DFT results

r²SCAN+rVV10 gives cubic barium oxide (100) with a hexagonal rhenium(10$\bar{1}$0) overlayer a minimum atom–atom distance between film and substrate of 1.95 Å and an interfacial dipole shift of 3.90 eV. r²SCAN+rVV10 predicts that tetragonal SrAu$_{2}$O$_{4}$(110) with a face-centered cubic platinum(110) overlayer has a minimum atom–atom distance between film and substrate of 1.95 Å and an interfacial dipole shift of 0.0262 eV. r²SCAN+rVV10 predicts that I4/m Nb5Se4(100) on Pn-3m SiC2N4(100) has a minimum atom–atom distance between film and substrate of 2.06 Å and an interfacial dipole shift of -1.93 eV. r²SCAN+rVV10 gives tetragonal BST50(110) [perovskite (100)] with a L12 ThRh$_{3}$(100) overlayer a minimum atom–atom distance between film and substrate of 2.55 Å and an interfacial dipole shift of -0.86 eV. r²SCAN+rVV10 predicts that orthorhombic antimony selenide (100) with a tetragonal ditantalum boride (001) overlayer has a minimum atom–atom distance between film and substrate of 2.54 Å and an interfacial dipole shift of 0.268 eV. r²SCAN+rVV10 predicts that A-Nd$_{2}$O$_{3}$(0001) with a cubic ruthenium aluminide (110) overlayer has a minimum atom–atom distance between film and substrate of 1.91 Å and an interfacial dipole shift of 1.78 eV. r²SCAN+rVV10 predicts that tetragonal nickel fluoride (100) with a cubic Pd$_{16}$S$_{7}$(110) overlayer has a minimum atom–atom distance between film and substrate of 2.40 Å and an interfacial dipole shift of -1.33 eV. r²SCAN+rVV10 gives cubic YAG(110) with a cubic perovskite rubidium calcium fluoride (110) overlayer a minimum atom–atom distance between film and substrate of 1.76 Å.